First-principles data

Compound & Symmetry & Theory & Electrons per atom (filled shells, Sn 5s) & Band centre from the Fermi level (filled shells, Sn 5s) [eV] & Electrons per atom (filled shells, Sn 5p) & Band centre from the Fermi level (filled shells, Sn 5p) [eV] \\
\hline
Ba$_{8}$Pt$_{2}$RhSn & Cmmm, #65 & DFT (r2SCAN) & 1.8 & -6.61 & 4.0 & -1.11 \\